Q: What does HSE06 give for C14H15ClO2S (P-1)?
A: The computed lowest direct bandgap is 4.40 eV and the computed band gap with SOC is 4.33 eV.

Task: estimate the r2SCAN with spin–orbit coupling result for RbGeCl5 (Imm2).
Answer: magnitude of the valence-band spin splitting 0.00 meV and conduction-band spin splitting 0.00 meV